Simulation summary

La3YO6 (R-3, no. 148) by HSE → cell volume V (hexagonal axes, 60 atoms) 1043 Å³, volume per atom 17.38 Å³
CdPbSeTe (P3m1, no. 156) by r²SCAN → cell volume V 295.3 Å³, number of formula units Z 2, volume per atom 36.91 Å³
NiAs-type BeSe by GFN1-xTB (tight binding) → cell volume V (Z = 2) 60.55 Å³
LaSiN2F (C2221) by r²SCANh → cell volume V 273.2 Å³, number of atoms in the cell 20